Calculated properties

OsNiO<sub>4</sub> in Cmmm, temperature: 300, mass of: Os, mass: 58.7
functional: Boltzmann equation in r²SCAN, with Os's mass set to 58.7
mean fractional linewidth ⟨Γ/ω⟩ at T = 300 K from the phonon BTE (r2SCAN, one element assigned a different mass): 1.13 %
coherence fraction κ<sub>C</sub>/(κ<sub>P</sub> + κ<sub>C</sub>) at 300 K from r2SCAN BTE calculations with one element's mass modified: 1.06 %
r2SCAN BTE 4ph share of heat-carrying phonon scattering at T = 300 K with mass substitution on one element: 2.9 %
mean free path above which phonons carry half of the heat at 300 K (Boltzmann transport equation, r²SCAN, altered mass for one element): 37.7 nm